DFT results

Within r²SCAN, Mg2ZrRh [I4/mmm] is found to have a Zr 4d electron count per atom (filled states) of 3.3, a mean energy of the filled zirconium 4d states measured from the Fermi level of -2.10 eV, a Rh 4d electron count per atom (filled states) of 8.4 and a mean energy of the filled rhodium 4d states measured from the Fermi level of -2.98 eV.
FrLa(CO3)2 [C2/c] was studied in HSE, where its calculated minimum direct band gap equals 6.01 eV, its calculated E_gap with SO coupling equals 6.00 eV and its calculated minimum direct band gap with spin-orbit coupling equals 6.00 eV.
Nb2MoMn [Fm-3m] was studied in r²SCAN, where its imaginary part of the dielectric constant due to interband transitions at 3 eV equals 25 and its imaginary part of the dielectric constant due to interband transitions at 5 eV equals 16.
MgMn6(PO4)6 [P1] was studied in r2SCAN+U, where its volume per atom equals 12.8 Å^3/atom.